Simulation summary

According to r²SCAN+rVV10, C5H4LiNO3S (space group P-1) has a unit-cell volume of 631.2 Å³ and a number of formula units Z of 4.

At the PBEsol level, ZrRu3C (space group Pm-3m) shows a unit cell volume of 66.35 Å³ and a number of atoms in the cell of 5.

At the r2SCAN level, Co5Ir (space group #166) shows a unit cell volume (hexagonal axes) of 420.5 Å³, a number of atoms in the cell of 36 and a volume per atom of 11.68 Å³.

According to LDA, delafossite CuInO2 (space group R-3m) has a cell volume (hexagonal axes, 12 atoms) of 160.8 Å³ and a volume per atom of 13.40 Å³.